Calculated properties

hexagonal Ti-Co compound Ti$_{5}$Co [P6$_{3}$/mmc] was studied in DFT (r2SCAN), where its Curie temperature equals 53 K, its mean field temperature equals 64 K, its Curie Weiss temperature equals 64 K and its magnon bandwidth equals 120 meV.

Within DFT (r2SCAN), monoclinic MoAg$_{3}$I$_{2}$Cl$_{6}$ [C2/m] is found to have a Curie temperature of 186 K, a mean field temperature of 242 K, a Curie Weiss temperature of 242 K and a magnon bandwidth of 221 meV.

tetragonal chromium vanadium molybdenum oxide (CrVMoO$_{6}$) [P4$_{2}$nm] was studied in r²SCAN+U, where its Curie temperature equals 213 K, its mean field temperature equals 277 K, its Curie Weiss temperature equals 204 K, its magnon bandwidth equals 166 meV, its spin wave stiffness equals 176 meV Å² and its exchange stiffness equals 3.8 pJ/m.

trigonal Ti$_{3}$PoCl$_{7}$ [P3m1] was studied in r²SCAN+U+rVV10, where its Curie temperature equals 17 K, its mean field temperature equals 39 K, its Curie Weiss temperature equals 39 K, its magnon bandwidth equals 32 meV, its spin wave stiffness equals 29 meV Å² and its exchange stiffness equals 0.12 pJ/m.

cubic V-Cr-Ru compound VCr$_{2}$Ru [F-43m] was studied in DFT (r2SCAN), where its Curie temperature equals 1940 K, its mean field temperature equals 2490 K, its Curie Weiss temperature equals -3510 K and its magnon bandwidth equals 957 meV.

Within r²SCAN+U, triclinic manganese chromium niobium oxide (Mn$_{3}$Cr$_{3}$Nb$_{2}$O$_{16}$) [P1] is found to have a Curie temperature of 49 K, a mean field temperature of 197 K, a Curie Weiss temperature of 171 K and a magnon bandwidth of 84 meV.

tetragonal MnLi$_{4}$Cl$_{6}$F [I-4m2] was studied in r²SCAN+U, where its Curie temperature equals 36 K, its mean field temperature equals 47 K, its Curie Weiss temperature equals 47 K, its magnon bandwidth equals 13 meV, its spin wave stiffness equals 47 meV Å² and its exchange stiffness equals 0.29 pJ/m.

Within r²SCAN+U+rVV10, Li2MnBr6 [P-31m] is found to have a Curie temperature of 35 K, a mean field temperature of 46 K, a Curie Weiss temperature of 46 K, a magnon bandwidth of 12 meV, a spin wave stiffness of 56 meV Å² and an exchange stiffness of 0.30 pJ/m.

monoclinic lanthanum yttrium titanium oxide (LaY$_{3}$Ti$_{4}$O$_{12}$) [Pm] was studied in r²SCAN+U, where its Curie temperature equals 42 K, its mean field temperature equals 62 K, its Curie Weiss temperature equals 62 K, its magnon bandwidth equals 61 meV, its spin wave stiffness equals 71 meV Å² and its exchange stiffness equals 0.48 pJ/m.

double perovskite IrLuBa$_{2}$O$_{6}$ was studied in DFT (r2SCAN), where its Curie temperature equals 265 K, its mean field temperature equals 341 K, its Curie Weiss temperature equals 341 K and its magnon bandwidth equals 124 meV.

Within DFT (r2SCAN), tetragonal Rh-Pt-Cu compound RhPt$_{2}$Cu [P4/mmm] is found to have a Curie temperature of 523 K, a mean field temperature of 706 K, a Curie Weiss temperature of 623 K and a magnon bandwidth of 909 meV.

Within DFT (r2SCAN), rhombohedral cesium iridium oxide (Cs$_{4}$IrO$_{6}$) [R-3c] is found to have a Curie temperature of 58 K, a mean field temperature of 77 K, a Curie Weiss temperature of 77 K and a magnon bandwidth of 84 meV.

Within DFT (r2SCAN), monoclinic lanthanum silver fluoride (LaAg$_{2}$F$_{6}$) [C2/m] is found to have a Curie temperature of 94 K, a mean field temperature of 178 K, a Curie Weiss temperature of 178 K and a magnon bandwidth of 372 meV.

Within r²SCAN+U+rVV10, trigonal potassium sodium molybdenum bromide (KNaMoBr$_{6}$) [P-31c] is found to have a Curie temperature of 11 K, a mean field temperature of 14 K, a Curie Weiss temperature of 14 K, a magnon bandwidth of 4.8 meV, a spin wave stiffness of 32 meV Å² and an exchange stiffness of 0.09 pJ/m.

Within r²SCAN+U, triclinic calcium chromium oxide (Ca$_{2}$Cr$_{2}$O$_{7}$) [P-1] is found to have a Curie temperature of 18 K, a mean field temperature of 89 K, a Curie Weiss temperature of 83 K, a magnon bandwidth of 98 meV, a spin wave stiffness of 20 meV Å² and an exchange stiffness of 0.12 pJ/m.

rhombohedral rubidium lithium zinc fluoride (Rb$_{2}$LiZnF$_{6}$) [R-3m] was studied in DFT (r2SCAN), where its Curie temperature equals 54 K, its mean field temperature equals 72 K, its Curie Weiss temperature equals 70 K and its magnon bandwidth equals 67 meV.

Within DFT (r2SCAN), Y2WCrSi2C [Cm] is found to have a Curie temperature of 123 K, a mean field temperature of 201 K, a Curie Weiss temperature of 201 K and a magnon bandwidth of 248 meV.

Within DFT (r2SCAN), trigonal bismuth cobalt osmium oxide (BiCoOsO$_{6}$) [P312] is found to have a Curie temperature of 131 K, a mean field temperature of 155 K, a Curie Weiss temperature of 155 K and a magnon bandwidth of 82 meV.

Within DFT (r2SCAN), monoclinic iron vanadium sulfide (FeV$_{2}$S$_{4}$) [C2/m] is found to have a Curie temperature of 423 K, a mean field temperature of 673 K, a Curie Weiss temperature of -255 K and a magnon bandwidth of 327 meV.

cubic Y-Co-Ga compound Y$_{12}$Co$_{6}$Ga [Im-3] was studied in DFT (r2SCAN), where its Curie temperature equals 223 K, its mean field temperature equals 395 K and its Curie Weiss temperature equals 395 K.

SnVF4 [Cmmm] was studied in r²SCAN+U, where its Curie temperature equals 9.2 K, its mean field temperature equals 21 K, its Curie Weiss temperature equals 21 K, its magnon bandwidth equals 6.9 meV, its spin wave stiffness equals 5.7 meV Å² and its exchange stiffness equals 0.07 pJ/m.

Within DFT (r2SCAN), HfRhBa2O6 [Fm-3m] is found to have a Curie temperature of 236 K, a mean field temperature of 303 K, a Curie Weiss temperature of 303 K and a magnon bandwidth of 214 meV.

monoclinic barium lanthanum zirconium oxide (Ba$_{2}$LaZrO$_{6}$) [C2/m] was studied in DFT (r2SCAN), where its Curie temperature equals 114 K, its mean field temperature equals 155 K, its Curie Weiss temperature equals 155 K and its magnon bandwidth equals 715 meV.

Within r²SCAN+U, monoclinic potassium cobalt fluoride (K$_{4}$Co$_{3}$F$_{12}$) [C2/m] is found to have a Curie temperature of 98 K, a mean field temperature of 236 K, a Curie Weiss temperature of -221 K, a magnon bandwidth of 59 meV, a spin wave stiffness of 30 meV Å² and an exchange stiffness of 0.23 pJ/m.